## Zr2GeSiO8 (Cmmm, no. 65)
GGA-PBEsol results
cell volume (24 atoms): 256.9 Å³

## Ag5H4F (C2/m)
r²SCAN results
unit cell volume (20 atoms): 233.1 Å³